We ran derived from diffusion Monte Carlo on cohesion (with LDA's fixed nodes) and from the RPA on formation and cohesion (on r2SCAN's orbitals) on C4P2F12 in P-1 and found that its RPA underestimation of the cohesive energy is 0.32 eV per atom.